Task: estimate the DFT-PBEsol result for (110)-oriented GaAs covered with 2-plane Si, then H, then Pt.
Answer: decimal logarithm of the density of states at the middle of the band gap 13.72 per eV and cm² and separation work 2.85 J/m²